Computed values

| Crystal | Space group | System | Method | Result |
|---|---|---|---|---|
| Ti4In5Al2 | P2/m | - | r2SCAN | E_above_hull 56 meV atom⁻¹; cohesive energy per atom 3.71 eV per atom; total DOS at the Fermi energy 0.43 per eV per atom; bare electronic specific heat coefficient γ 11.2 mJ/(mol K²); density ρ 6.47 g/cm3 |
| MnTiN2 | No. 62 | - | r2SCAN | E_above_hull 1 meV atom⁻¹; cohesive energy per atom 5.64 eV per atom; total DOS at the Fermi energy 0.26 per eV per atom; bare electronic specific heat coefficient γ 2.44 mJ/(mol K²); density ρ 4.90 g/cm3 |
| TiNb2C2 | No. 71 | - | PBEsol+DMFT | Sommerfeld constant 5.980 mJ/(mol K²) |
| Ca2Ce3NpN6 | No. 12 | - | r2SCAN | E_above_hull 15 meV atom⁻¹; cohesive energy per atom 5.67 eV per atom; total DOS at the Fermi energy 0.53 per eV per atom; bare electronic specific heat coefficient γ 15.1 mJ/(mol K²); density ρ 7.18 g/cm3; ΔEf with SOC -1.574 eV per atom |
| La5Ru | C2/m | - | r2SCAN | E_above_hull 95 meV atom⁻¹; cohesive energy per atom 4.43 eV per atom; total DOS at the Fermi energy 0.74 per eV per atom; bare electronic specific heat coefficient γ 10.44 mJ/(mol K²); density ρ 6.64 g/cm3 |
| SrRuPF | No. 129 | (100) surface plane, 14.0 Å thick | PBEsol+DMFT | Sommerfeld constant 2.632 mJ/(mol K²) |
| TaW2 | C2/m | - | r2SCAN | E_above_hull 24 meV atom⁻¹; cohesive energy per atom 8.06 eV per atom; total DOS at the Fermi energy 0.39 per eV per atom; bare electronic specific heat coefficient γ 2.76 mJ/(mol K²); density ρ 18.43 g/cm3; ΔEf with SOC -0.093 eV per atom |
| Ru2CoNi2Al5 | No. 123 | (110) surface plane, 6.2 Å thick | PBEsol+DMFT | Sommerfeld constant 19.33 mJ/(mol K²) |
| LaIrCuIn5 | Imm2 | - | r2SCAN | E_above_hull 84 meV atom⁻¹; cohesive energy per atom 3.75 eV per atom; total DOS at the Fermi energy 0.39 per eV per atom; bare electronic specific heat coefficient γ 7.28 mJ/(mol K²); density ρ 8.94 g/cm3; ΔEf with SOC -0.381 eV per atom |
| TlCuZrS3 | No. 63 | - | r2SCAN | phonon entropy Sph(50 K) 40.2 J/(mol K); phonon entropy Sph(100 K) 88.8 J/(mol K); phonon entropy Sph(200 K) 166.2 J/(mol K); phonon entropy Sph(298 K) 219.6 J/(mol K); phonon entropy Sph(600 K) 320.4 J/(mol K); phonon entropy Sph(1000 K) 395.4 J/(mol K) |
| Mg5Au6Ga | No. 71 | - | r2SCAN | E_above_hull 19 meV atom⁻¹; cohesive energy per atom 3.19 eV per atom; total DOS at the Fermi energy 0.26 per eV per atom; bare electronic specific heat coefficient γ 7.2 mJ/(mol K²); density ρ 10.96 g/cm3; ΔEf with SOC -0.541 eV per atom |
| TlMnUS3 | No. 63 | - | r2SCAN | E_above_hull 47 meV atom⁻¹; cohesive energy per atom 4.54 eV per atom; total DOS at the Fermi energy 0.22 per eV per atom; bare electronic specific heat coefficient γ 3.06 mJ/(mol K²); density ρ 6.43 g/cm3; ΔEf with SOC -1.232 eV per atom |
| Fe2Co3Si | No. 65 | - | r2SCAN | E_above_hull 43 meV atom⁻¹; cohesive energy per atom 5.00 eV per atom; total DOS at the Fermi energy 0.29 per eV per atom; bare electronic specific heat coefficient γ 4.02 mJ/(mol K²); density ρ 7.85 g/cm3 |
| RbKAu2Te2 | No. 164 | - | r²SCAN+rVV10 | E_above_hull 2 meV atom⁻¹; cohesive energy per atom 3.13 eV per atom; total DOS at the Fermi energy 0.02 per eV per atom; bare electronic specific heat coefficient γ 0.30 mJ/(mol K²); density ρ 6.79 g/cm3; ΔEf with SOC -0.720 eV per atom |
| Cs2AsOF5 | No. 107 | - | r2SCAN | phonon entropy Sph(50 K) 54.9 J/(mol K); phonon entropy Sph(100 K) 117.9 J/(mol K); phonon entropy Sph(200 K) 210.6 J/(mol K); phonon entropy Sph(298 K) 279.9 J/(mol K); phonon entropy Sph(600 K) 421.2 J/(mol K); phonon entropy Sph(1000 K) 531.9 J/(mol K) |
| VFePt2 | No. 123 | - | r2SCAN | E_above_hull 59 meV atom⁻¹; cohesive energy per atom 5.67 eV per atom; total DOS at the Fermi energy 0.56 per eV per atom; bare electronic specific heat coefficient γ 5.32 mJ/(mol K²); density ρ 14.79 g/cm3; ΔEf with SOC -0.484 eV per atom |